- CaAu in Pnma: DFT-r2SCAN magnetic moment per formula unit 0.00 μB
- Ti₅Sn₃ in P6₃/mcm: r2SCAN+rVV10 magnetic moment per formula unit 0.00 μB
- CaMg₂Bi₂ in P3̄m1: DFT-r2SCAN magnetic moment per formula unit 0.00 μB
- ScZrTe6 in Pm: DFT-PBE magnetic moment per formula unit 0.00 μB